First-principles data

r²SCAN+rVV10 predicts that CdIn2SnN4 [Pmn21] has a formation energy of -0.05 eV/atom.